1. Au₂AsP₂ (C2/m), mobile electrons: r2SCAN + spin-orbit coupling (remark: The undoped crystal's own electrons and holes change the coefficient by 10 μV/K or more up to 10¹⁹ per cm³ at 300 K, up to 10²⁰ at 600 K and up to 10²⁰ at 900 K, and the second set's often at heavier doping and lower temperature too. Those values hang on the overlap, and on giving electrons and holes the same relaxation time. r2SCAN can close a real gap. HSE06 gives these bands no gap) (PF/τ)_max (300 K) 7.3 ×10¹⁰ W/(m K² s), (PF/τ)_max (600 K) 24 ×10¹⁰ W/(m K² s), (PF/τ)_max (900 K) 42 ×10¹⁰ W/(m K² s)
2. InSc₃S₆ (R3), mobile electrons: HSE06 + spin-orbit coupling (PF/τ)_max (300 K) 18 ×10¹⁰ W/(m K² s), (PF/τ)_max (600 K) 36 ×10¹⁰ W/(m K² s), (PF/τ)_max (900 K) 45 ×10¹⁰ W/(m K² s)
3. Bi4TeS5 (C2/m), holes: r2SCAN + spin-orbit coupling (remark: The undoped crystal's own electrons and holes change the coefficient by 10 μV/K or more up to 10¹⁸ per cm³ at 300 K, up to 10²⁰ at 600 K and up to 10²⁰ at 900 K, and the second set's often at heavier doping and lower temperature too. Those values, of which some even have their sign reversed, hang on the gap, and on giving electrons and holes the same relaxation time. r2SCAN usually makes a gap too narrow. HSE06 gives these bands a gap of 0.33 eV) (PF/τ)_max (300 K) 19 ×10¹⁰ W/(m K² s), (PF/τ)_max (600 K) 35 ×10¹⁰ W/(m K² s), (PF/τ)_max (900 K) 42 ×10¹⁰ W/(m K² s)
4. TaTiLaO₆ (C2), mobile electrons: r2SCAN + spin-orbit coupling (remark: The electrons are so heavy that they may hop rather than move in bands, which the calculation assumes) (PF/τ)_max (300 K) 7.1 ×10¹⁰ W/(m K² s), (PF/τ)_max (600 K) 8.4 ×10¹⁰ W/(m K² s), (PF/τ)_max (900 K) 7.8 ×10¹⁰ W/(m K² s)
5. InScBa₂S₅ (Cmc2₁), holes in the valence band: r2SCAN + spin-orbit coupling (PF/τ)_max (300 K) 6.5 ×10¹⁰ W/(m K² s), (PF/τ)_max (600 K) 16 ×10¹⁰ W/(m K² s), (PF/τ)_max (900 K) 24 ×10¹⁰ W/(m K² s)
6. HfP₂O₆F₂ (P-3m1), holes in the valence band: HSE06 + spin-orbit coupling (PF/τ)_max (300 K) 9.4 ×10¹⁰ W/(m K² s), (PF/τ)_max (600 K) 17 ×10¹⁰ W/(m K² s), (PF/τ)_max (900 K) 22 ×10¹⁰ W/(m K² s)
7. Ti2Ru3As2 (R3m), electrons: r2SCAN + spin-orbit coupling (remark: The undoped crystal's own electrons and holes change the coefficient by 10 μV/K or more up to 10¹⁹ per cm³ at 600 K and up to 10²⁰ at 900 K, and the second set's often at heavier doping and lower temperature too. Those values, of which some even have their sign reversed, hang on the gap, and on giving electrons and holes the same relaxation time. r2SCAN usually makes a gap too narrow. HSE06 gives these bands a gap of 0.86 eV) (PF/τ)_max (300 K) 28 ×10¹⁰ W/(m K² s), (PF/τ)_max (600 K) 57 ×10¹⁰ W/(m K² s), (PF/τ)_max (900 K) 68 ×10¹⁰ W/(m K² s)
8. delafossite copper gallium oxide, mobile electrons: r2SCAN + spin-orbit coupling (PF/τ)_max (300 K) 3.0 ×10¹⁰ W/(m K² s), (PF/τ)_max (600 K) 8.3 ×10¹⁰ W/(m K² s), (PF/τ)_max (900 K) 15 ×10¹⁰ W/(m K² s)
9. BiCa₂Ba₂SbS (I4mm), holes in the valence band: r2SCAN + spin-orbit coupling (remark: The undoped crystal's own electrons and holes change the coefficient by 10 μV/K or more up to 10¹⁸ per cm³ at 600 K and up to 10¹⁹ at 900 K, and the second set's often at heavier doping and lower temperature too. Those values hang on the gap, and on giving electrons and holes the same relaxation time. r2SCAN usually makes a gap too narrow. HSE06 gives these bands a gap of 0.56 eV) (PF/τ)_max (300 K) 4.8 ×10¹⁰ W/(m K² s), (PF/τ)_max (600 K) 11 ×10¹⁰ W/(m K² s), (PF/τ)_max (900 K) 16 ×10¹⁰ W/(m K² s)
10. CdCs₄Sb₂Cl₁₂ (R-3m), mobile electrons: r2SCAN + spin-orbit coupling (PF/τ)_max (300 K) 8.3 ×10¹⁰ W/(m K² s), (PF/τ)_max (600 K) 15 ×10¹⁰ W/(m K² s), (PF/τ)_max (900 K) 16 ×10¹⁰ W/(m K² s)
11. ZrAg₂TeO₆ (R-3), mobile electrons: HSE06 + spin-orbit coupling (PF/τ)_max (300 K) 9.1 ×10¹⁰ W/(m K² s), (PF/τ)_max (600 K) 29 ×10¹⁰ W/(m K² s), (PF/τ)_max (900 K) 53 ×10¹⁰ W/(m K² s)
12. SnZnCu₂SeS₃ (P1), mobile electrons: HSE06 + spin-orbit coupling (PF/τ)_max (300 K) 3.6 ×10¹⁰ W/(m K² s), (PF/τ)_max (600 K) 12 ×10¹⁰ W/(m K² s), (PF/τ)_max (900 K) 22 ×10¹⁰ W/(m K² s)
13. CaCl2 (P42/mnm), electrons: HSE06 + spin-orbit coupling highest power factor normalised by the relaxation time at 600 K with a Seebeck coefficient of magnitude no less than 100 microvolts per K 22 ×10¹⁰ W/(m K² s)
14. NaGe₂N₃ (Cmc2₁), mobile electrons: r2SCAN + spin-orbit coupling (PF/τ)_max (300 K) 2.2 ×10¹⁰ W/(m K² s), (PF/τ)_max (600 K) 6.0 ×10¹⁰ W/(m K² s), (PF/τ)_max (900 K) 11 ×10¹⁰ W/(m K² s)
15. BTGS (P321), mobile electrons: r2SCAN + spin-orbit coupling (PF/τ)_max (300 K) 4.0 ×10¹⁰ W/(m K² s), (PF/τ)_max (600 K) 12 ×10¹⁰ W/(m K² s), (PF/τ)_max (900 K) 18 ×10¹⁰ W/(m K² s)
16. Sc₂YN₃ (P-3m1), holes in the valence band: HSE06 + spin-orbit coupling (PF/τ)_max (300 K) 9.4 ×10¹⁰ W/(m K² s), (PF/τ)_max (600 K) 28 ×10¹⁰ W/(m K² s), (PF/τ)_max (900 K) 53 ×10¹⁰ W/(m K² s)
17. OsSbSe (P2₁/c), mobile electrons: r2SCAN + spin-orbit coupling (remark: The undoped crystal's own electrons and holes change the coefficient by 10 μV/K or more up to 10¹⁸ per cm³ at 900 K, and the second set's often at heavier doping and lower temperature too. Those values hang on the gap, and on giving electrons and holes the same relaxation time. r2SCAN usually makes a gap too narrow. HSE06 gives these bands a gap of 1.63 eV) (PF/τ)_max (300 K) 29 ×10¹⁰ W/(m K² s), (PF/τ)_max (600 K) 43 ×10¹⁰ W/(m K² s), (PF/τ)_max (900 K) 48 ×10¹⁰ W/(m K² s)
18. gallium(III) arsenide, holes in the valence band: HSE06 + spin-orbit coupling (PF/τ)_max (300 K) 7.6 ×10¹⁰ W/(m K² s), (PF/τ)_max (600 K) 28 ×10¹⁰ W/(m K² s), (PF/τ)_max (900 K) 58 ×10¹⁰ W/(m K² s)
19. ZnIn2Te2S2 (P1), electrons: HSE06 + spin-orbit coupling (PF/τ)_max (300 K) 3.6 ×10¹⁰ W/(m K² s), (PF/τ)_max (600 K) 13 ×10¹⁰ W/(m K² s), (PF/τ)_max (900 K) 27 ×10¹⁰ W/(m K² s)
20. ordered Ga₀.₅Al₀.₅F₃ (R-3), holes in the valence band: HSE06 + spin-orbit coupling (remark: The holes are so heavy that they may hop rather than move in bands, which the calculation assumes) (PF/τ)_max (300 K) 22 ×10¹⁰ W/(m K² s), (PF/τ)_max (600 K) 30 ×10¹⁰ W/(m K² s), (PF/τ)_max (900 K) 29 ×10¹⁰ W/(m K² s)
21. ordered Mg₀.₁₂₅Cd₀.₈₇₅O (P3m1), holes in the valence band: r2SCAN + spin-orbit coupling (remark: The undoped crystal's own electrons and holes change the coefficient by 10 μV/K or more up to 10¹⁹ per cm³ at 600 K and up to 10²⁰ at 900 K, and the second set's often at heavier doping and lower temperature too. Those values, of which some even have their sign reversed, hang on the gap, and on giving electrons and holes the same relaxation time. r2SCAN usually makes a gap too narrow. HSE06 gives these bands a gap of 1.45 eV) (PF/τ)_max (300 K) 12 ×10¹⁰ W/(m K² s), (PF/τ)_max (600 K) 28 ×10¹⁰ W/(m K² s), (PF/τ)_max (900 K) 38 ×10¹⁰ W/(m K² s)
22. HgCd3Se4 (P-43m), holes: r2SCAN + spin-orbit coupling (remark: The undoped crystal's own electrons and holes change the coefficient by 10 μV/K or more up to 10¹⁸ per cm³ at 600 K and up to 10¹⁹ at 900 K, and the second set's often at heavier doping and lower temperature too. Those values, of which some even have their sign reversed, hang on the gap, and on giving electrons and holes the same relaxation time. r2SCAN usually makes a gap too narrow. HSE06 gives these bands a gap of 0.94 eV) highest power factor normalised by the relaxation time at 300 K with a Seebeck coefficient of magnitude no less than 100 microvolts per K 6.4 ×10¹⁰ W/(m K² s), highest power factor normalised by the relaxation time at 600 K with a Seebeck coefficient of magnitude no less than 100 microvolts per K 27 ×10¹⁰ W/(m K² s)
23. CaBa₂S₃ (P-3m1), holes in the valence band: r2SCAN + spin-orbit coupling highest power factor normalised by the relaxation time at 300 K with a Seebeck coefficient of magnitude no less than 100 microvolts per K 11 ×10¹⁰ W/(m K² s)
24. ZnC8O4F4·4H2O (P-1), holes: HSE06 + spin-orbit coupling (remark: The holes are so heavy that they may hop rather than move in bands, which the calculation assumes) (PF/τ)_max (300 K) 4.0 ×10¹⁰ W/(m K² s), (PF/τ)_max (600 K) 3.1 ×10¹⁰ W/(m K² s), (PF/τ)_max (900 K) 2.4 ×10¹⁰ W/(m K² s)
25. Zn₂SrO₃ (Immm), mobile electrons: r2SCAN + spin-orbit coupling (PF/τ)_max (300 K) 2.3 ×10¹⁰ W/(m K² s), (PF/τ)_max (600 K) 6.2 ×10¹⁰ W/(m K² s), (PF/τ)_max (900 K) 11 ×10¹⁰ W/(m K² s)
26. BaAgAuSiTe4 (C2), electrons: r2SCAN + spin-orbit coupling (remark: The undoped crystal's own electrons and holes change the coefficient by 10 μV/K or more up to 10¹⁸ per cm³ at 300 K, up to 10¹⁹ at 600 K and up to 10²⁰ at 900 K, and the second set's often at heavier doping and lower temperature too. Those values, of which some even have their sign reversed, hang on the gap, and on giving electrons and holes the same relaxation time. r2SCAN usually makes a gap too narrow. HSE06 gives these bands a gap of 0.44 eV) (PF/τ)_max (300 K) 4.4 ×10¹⁰ W/(m K² s), (PF/τ)_max (600 K) 11 ×10¹⁰ W/(m K² s), (PF/τ)_max (900 K) 17 ×10¹⁰ W/(m K² s)
27. tetragonal tungsten disilicide (I4/mmm), mobile electrons: r2SCAN + spin-orbit coupling (remark: The undoped crystal's own electrons and holes change the coefficient by 10 μV/K or more up to 10²¹ per cm³ at 300 K, up to 10²¹ at 600 K and up to 10²¹ at 900 K, and the second set's often at heavier doping and lower temperature too. Those values hang on the overlap, and on giving electrons and holes the same relaxation time. HSE06 gives these bands no gap) (PF/τ)_max (300 K) 0.023 ×10¹⁰ W/(m K² s), (PF/τ)_max (600 K) 0.23 ×10¹⁰ W/(m K² s), (PF/τ)_max (900 K) 1.4 ×10¹⁰ W/(m K² s)
28. magnesium diselenite (Pbcn), holes in the valence band: r2SCAN + spin-orbit coupling (PF/τ)_max (300 K) 7.3 ×10¹⁰ W/(m K² s), (PF/τ)_max (600 K) 17 ×10¹⁰ W/(m K² s), (PF/τ)_max (900 K) 25 ×10¹⁰ W/(m K² s)
29. AgLa₃SiS₇ (P6₃), holes in the valence band: HSE06 + spin-orbit coupling (PF/τ)_max (300 K) 7.0 ×10¹⁰ W/(m K² s), (PF/τ)_max (600 K) 11 ×10¹⁰ W/(m K² s), (PF/τ)_max (900 K) 13 ×10¹⁰ W/(m K² s)
30. CaBi2Se4 (R-3m), electrons: r2SCAN + spin-orbit coupling (remark: The undoped crystal's own electrons and holes change the coefficient by 10 μV/K or more up to 10¹⁸ per cm³ at 600 K and up to 10¹⁹ at 900 K, and the second set's often at heavier doping and lower temperature too. Those values hang on the gap, and on giving electrons and holes the same relaxation time. r2SCAN usually makes a gap too narrow. HSE06 gives these bands a gap of 0.58 eV) highest power factor normalised by the relaxation time at 600 K with a Seebeck coefficient of magnitude no less than 100 microvolts per K 4.9 ×10¹⁰ W/(m K² s)
31. YSc5N6 (C2/m), holes: r2SCAN + spin-orbit coupling (remark: The undoped crystal's own electrons and holes change the coefficient by 10 μV/K or more up to 10¹⁹ per cm³ at 600 K and up to 10²⁰ at 900 K, and the second set's often at heavier doping and lower temperature too. Those values, of which some even have their sign reversed, hang on the gap, and on giving electrons and holes the same relaxation time. r2SCAN usually makes a gap too narrow. HSE06 gives these bands a gap of 0.94 eV) (PF/τ)_max (300 K) 9.7 ×10¹⁰ W/(m K² s), (PF/τ)_max (600 K) 27 ×10¹⁰ W/(m K² s), (PF/τ)_max (900 K) 51 ×10¹⁰ W/(m K² s)
32. Mo₃CsS₃ (P6₃/m), mobile electrons: HSE06 + spin-orbit coupling (PF/τ)_max (600 K) 4.6 ×10¹⁰ W/(m K² s), (PF/τ)_max (900 K) 6.1 ×10¹⁰ W/(m K² s)